Computed values

Tersoff (force field) predicts that Ge1 Si2 [I-4m2] (-2% biaxial strain in the (001) plane) has a strain energy E_s of 7.952 meV atom⁻¹ and a mean in-plane normal stress in the tension-positive convention of -3.093 GPa.

PBE0 gives MnGaNO [Pca21] (remark: not the ground state) an optical absorption threshold at 10 per micron of 4.924 eV, an optical reflectance for 589 nm light of 12.96 %, an imaginary part of the refractive index at 589 nm of 0.000, a refractive index at 193 nm of 2.465 and an imaginary part of the refractive index at 193 nm of 0.418.

sX-LDA predicts that Cs1 O2 Rb1 [C2/c] (on the lattice of CsKO2) has a calculated direct band gap of 3.391 eV.

r²SCAN gives A15 Mo3Ge an average on-site harmonic force constant for molybdenum of 236 N/m and an average on-site harmonic force constant for germanium of 173 N/m.

r²SCAN gives Al1 Sn1 Ta6 [Pm-3] a total DOS at the Fermi energy calculated with SOC of 1.45 per eV per atom.

r2SCAN+rVV10 predicts that Ba3 S2 Te1 [P-3m1] has a volume per atom of 36 Å3/atom.

r2SCAN+SOC gives Hf1 In1 Li1 Pt1 [F-43m] a r2SCAN band gap with spin-orbit coupling of 1.20 eV.

r²SCAN predicts that Mg1 N4 Sc2 Ta1 [P2/m] has an interband contribution to ε_2 at 0.5 eV of 2.1, an interband contribution to ε_2 at 0.75 eV of 0.53, an interband contribution to ε_2 at 1 eV of 0.45, an interband contribution to ε_2 at 1.25 eV of 2.7, an interband contribution to ε_2 at 1.5 eV of 1.8 and an interband contribution to ε_2 at 2 eV of 0.64.

r²SCAN predicts that Co1 Nb1 Ru1 [P63/mmc] has a principal EFG component V_zz at the Nb site of 2.74 ×10²¹ V/m², an electric field gradient asymmetry η at the niobium nucleus of 0.00, a Nb quadrupolar coupling constant C_Q (absolute value) of 21.2 MHz, a highest nuclear quadrupole resonance frequency of niobium of 3.53 MHz, a principal EFG component V_zz at the Co site of 6.37 ×10²¹ V/m² and an electric field gradient asymmetry η at the cobalt nucleus of 0.00.

r²SCAN gives Ca1 Ir4 Mg8 [I4/mmm] an interband contribution to ε_2 at 3 eV of 7.8 and an interband contribution to ε_2 at 5 eV of 5.7.

r²SCAN gives InB3P3As [Cm] (at 6 GPa) a calculated energy gap of 0.0 eV.

HSE predicts that a hydrogen interstitial defect in Ag1 K2 O9 Sb3 [Pn-3] has a (0/1+) thermodynamic transition level above the valence band edge of 2.86 eV and a (0/1+) thermodynamic transition level below the conduction band edge of 0.05 eV.